First-principles data

tetragonal Rh4ZnAl5 (space group #123) | r2SCAN | energy above hull (E_hull) 51 meV/atom | E_coh 5.03 eV/atom | density of states at the Fermi level 0.30 per eV per atom | unenhanced Sommerfeld coefficient γ 7.0 mJ/(mol K²) | density 7.53 g cm⁻³
cubic PdGaGe (space group #216) | r2SCAN | energy above hull (E_hull) 121 meV/atom | E_coh 3.92 eV/atom | density of states at the Fermi level 0.30 per eV per atom | unenhanced Sommerfeld coefficient γ 2.13 mJ/(mol K²) | density 7.83 g cm⁻³
tetragonal Pt2Cu5Au (space group #139) | r2SCAN | energy above hull (E_hull) 27 meV/atom | E_coh 4.40 eV/atom | density of states at the Fermi level 0.30 per eV per atom | unenhanced Sommerfeld coefficient γ 5.60 mJ/(mol K²) | density 14.11 g cm⁻³ | ΔE_f with SOC -0.114 eV/atom
triclinic C2H7GdO8S (space group #2) | r²SCAN+rVV10 | heat capacity at constant volume (50 K) 40 J/(mol K) | heat capacity at constant volume (100 K) 106 J/(mol K) | heat capacity at constant volume (200 K) 186 J/(mol K) | heat capacity at constant volume (298 K) 238 J/(mol K) | heat capacity at constant volume (600 K) 332 J/(mol K) | heat capacity at constant volume (1000 K) 390 J/(mol K)
orthorhombic SrAu2Ga5 (space group #71) | r2SCAN | energy above hull (E_hull) 70 meV/atom | E_coh 3.24 eV/atom | density of states at the Fermi level 0.31 per eV per atom | unenhanced Sommerfeld coefficient γ 5.84 mJ/(mol K²) | density 8.65 g cm⁻³ | ΔE_f with SOC -0.399 eV/atom
tetragonal Hf2ZrPd3 (space group #123) | r2SCAN | energy above hull (E_hull) 75 meV/atom | E_coh 5.73 eV/atom | density of states at the Fermi level 0.78 per eV per atom | unenhanced Sommerfeld coefficient γ 10.98 mJ/(mol K²) | density 11.52 g cm⁻³ | ΔE_f with SOC -0.610 eV/atom
orthorhombic Cu4Au3Zn (space group #71) | r2SCAN | energy above hull (E_hull) 3 meV/atom | E_coh 3.51 eV/atom | density of states at the Fermi level 0.28 per eV per atom | unenhanced Sommerfeld coefficient γ 5.28 mJ/(mol K²) | density 13.44 g cm⁻³ | ΔE_f with SOC -0.106 eV/atom
amorphous indium germanium gallium oxide (Ge/(In+Ge+Ga) = 0.28, Ga/(In+Ge+Ga) = 0.19) | r²SCAN+rVV10 (remark: a learned potential made the glass) | lattice vibrational entropy at 300 K 2.48 k_B per atom | zero-point vibrational energy (ZPVE) 68.2 meV/atom
Dy5Si3B (space group P63/mcm) | r2SCAN | energy above hull (E_hull) 163 meV/atom | density of states at the Fermi level 0.74 per eV per atom | unenhanced Sommerfeld coefficient γ 15.66 mJ/(mol K²) | density 7.54 g cm⁻³
EuCu (space group Pnma) | r2SCAN | energy above hull (E_hull) 0.0 meV/atom | E_coh 3.16 eV/atom | density of states at the Fermi level 0.63 per eV per atom | unenhanced Sommerfeld coefficient γ 2.96 mJ/(mol K²) | density 7.21 g cm⁻³
rhombohedral Mg13O12(O2) (space group #148) | r²SCAN, harmonic | band-edge frequency ratio f_upper/f_lower of the first phononic bandgap calculated with r2SCAN (1 if no gap exists) 1.52 | E_ZPE (r2SCAN) 73.3 meV/atom | r²SCAN-calculated S_vib at 298 K 389 J/(mol K) | harmonic vibrational heat capacity per unit volume at 298 K calculated with r2SCAN 3.25 MJ/(m³·K)
amorphous AlSiON (22.6 at.% Al, 19.3 at.% Si, 29.7 at.% O and 28.5 at.% N) | r²SCAN+rVV10 (remark: a learned potential made the glass) | lattice vibrational entropy at 300 K 1.46 k_B per atom | zero-point vibrational energy (ZPVE) 101 meV/atom
rhombohedral VNb2C2 (space group #166) | PBEsol+DMFT | γ 5.260 mJ/(mol K²)
monoclinic PtSnS4 (space group #12) | r²SCAN+rVV10 | heat capacity at constant volume (50 K) 25.8 J/(mol K) | heat capacity at constant volume (100 K) 66.6 J/(mol K) | heat capacity at constant volume (200 K) 115.8 J/(mol K) | heat capacity at constant volume (298 K) 132.6 J/(mol K) | heat capacity at constant volume (600 K) 145.2 J/(mol K) | heat capacity at constant volume (1000 K) 148.2 J/(mol K)
orthorhombic Sr3Sn4 (space group #71) | r2SCAN | energy above hull (E_hull) 64 meV/atom | E_coh 3.28 eV/atom | density of states at the Fermi level 0.42 per eV per atom | unenhanced Sommerfeld coefficient γ 6.93 mJ/(mol K²) | density 5.09 g cm⁻³ | ΔE_f with SOC -0.651 eV/atom
Ag2Au8Zn (space group C2/m) | r2SCAN | energy above hull (E_hull) 13 meV/atom | E_coh 3.23 eV/atom | density of states at the Fermi level 0.25 per eV per atom | unenhanced Sommerfeld coefficient γ 6.6 mJ/(mol K²) | density 16.32 g cm⁻³ | ΔE_f with SOC -0.082 eV/atom
monoclinic LiSi3As3 (space group #12), element: Li | r²SCAN+rVV10, harmonic, at constant volume | harmonic vibrational heat capacity at 298 K calculated with r2SCAN 150.5 J/(mol K)
monoclinic La3Ir4Zn7 (space group #12) | r2SCAN | energy above hull (E_hull) 50 meV/atom | E_coh 4.13 eV/atom | density of states at the Fermi level 0.44 per eV per atom | unenhanced Sommerfeld coefficient γ 14.4 mJ/(mol K²) | density 10.37 g cm⁻³ | ΔE_f with SOC -0.508 eV/atom
trigonal ZrSc2Al9 (space group #164) | r2SCAN | mean linear thermal expansivity at 300 K 11.27 ppm/°C | Grüneisen parameter at 300 K 1.560 | heat capacity C_p at 300 K 271.7 J/(mol K) | absolute entropy at 298.15 K 277.8 J/(mol K)
trigonal Tb11CdAuGe8Si3O42 (space group #164), element: Ge | PBEsol, harmonic | ω_upper/ω_lower for the first phonon band gap (PBEsol, 1 if none) 1 | E_ZPE from PBEsol phonons 70.2 meV/atom | PBEsol vibrational entropy S_vib at 298 K 1208 J/(mol K) | phonon band centre of the Ge sublattice (DFT-PBEsol) 267 cm⁻¹ | mean force constant of Ge (PBEsol) 363 N/m | 1D u_rms (Ge, 0 K, PBEsol) 0.0323 Å
orthorhombic HfZrGe2 (space group #26) | r2SCAN | energy above hull (E_hull) 15 meV/atom | E_coh 5.73 eV/atom | density of states at the Fermi level 0.17 per eV per atom | unenhanced Sommerfeld coefficient γ 1.56 mJ/(mol K²) | density 9.33 g cm⁻³ | ΔE_f with SOC -0.783 eV/atom
NiV2O6 (space group P-1) | r²SCAN+U | S_vib at 50 K 5.4 J/(mol K) | S_vib at 100 K 29.7 J/(mol K) | S_vib at 200 K 93.6 J/(mol K) | S_vib at 298 K 151.2 J/(mol K) | S_vib at 600 K 279.9 J/(mol K) | S_vib at 1000 K 387.9 J/(mol K)
tetragonal Sc2FeAg (space group #123), (110) surface plane, slab thickness = 4.4 Å | PBEsol+DMFT | γ 25.208 mJ/(mol K²)
monoclinic V5Se4 (space group #12) | r2SCAN | specific heat (300 K) 0.372 J/g·K | C_el 0.9 J/(mol K)